Simulation summary

r2SCAN predicts that Ni6IrZn2 in C2/m, no. 12 has a volume of the conventional unit cell of 209.7 Å³, a number of atoms in the cell of 18 and a volume per atom of 11.65 Å³.